DFT results

Formula	Symmetry	Theory	Calculated band gap with SOC [eV]
La6Sn2CO	Fm-3m, No. 225	DFT (r2SCAN)	0.00